compound; symmetry; system; experimental value; method; remark; result
rhombohedral I12NiTb7; No. 148; -; -; r2SCAN; 4f levels left out; calculated direct band gap 0.23 eV
PbF2; Fm-3m; -; formation enthalpy = -675.99 kJ/mol (β, 298.15 K); BLYP; -; E_form -2.5 eV atom⁻¹
tetragonal Au3In4Sn; No. 99; -; -; WC; doubtful; DOS within ~0.2 eV of EF 0.385 states/eV per atom
orthorhombic AsMgPSr2; No. 36; -; -; r2SCAN+rVV10 and r2SCAN; -; "ν of the strongest IR band 320 cm-1; intensity of the strongest infrared line 439 km/mol; infrared intensity sum 1944 km/mol; highest LO frequency of the IR-active modes 358 cm-1"
monoclinic F4IrO2Rb2; No. 12; (110) surface plane, slab thickness = 5.2 Å; -; LDA; -; net spin moment 0.1 μB/atom
AlGaSb (87.5% Al)/AlGaSb (75% Al) on GaSb(001); -; -; -; HSE06 + SOC; -; "Ec(second layer) - Ec(first layer) 0.013 eV; Ev(first layer) - Ev(second layer) -0.057 eV; calculated energy gap of the first layer 1.394 eV; calculated energy gap of the second layer 1.350 eV"
orthorhombic Cu2La4O8SSe2; No. 68; -; -; r2SCAN; -; volume 16 Å³/atom
monoclinic C2HgN2S2; No. 14; -; -; HSE06+D3; -; calculated energy gap 3.7 eV
tetragonal CeLi2NiO4; No. 119; -; -; r2SCAN; -; "mean-field ordering temperature 415 K; θCW -415 K"
paraguanajuatite (bismuth selenide); -; -; electronic permittivity = 29 (in the basal plane, 298 K, free-carrier (Drude) part separated, infrared reflectance oscillator fit); r2SCAN and r2SCAN+rVV10; -; "ε_inf 15.8; phonon contribution to the static permittivity 42.1; index of refraction (n) 3.97; optical anisotropy Δn 0.891; below-bandgap Fresnel reflectance 0.358; clamped-ion polarisability 28.9 Å³ per formula unit"
Sr5CaO6; C2/m; electrons; -; r2SCAN + SOC; -; "thermopower at 900 K for a doping level of 1e+18 cm⁻³ -661 μV K⁻¹; thermopower at 900 K for a doping level of 1e+19 cm⁻³ -463 μV K⁻¹; thermopower at 900 K for a doping level of 1e+20 cm⁻³ -268 μV K⁻¹; thermopower at 900 K for a doping level of 1e+21 cm⁻³ -96 μV K⁻¹"
trigonal HfLaO6Sb; No. 163; 300 K; -; r2SCAN; -; "lattice thermal conductivity along the a axis within a single 100 nm grain 4.3 W/mK; lattice contribution to the thermal conductivity along b within one grain of size 100 nm 4.3 W/mK; c-axis lattice thermal conductivity of a single 100 nm grain 3.3 W/mK"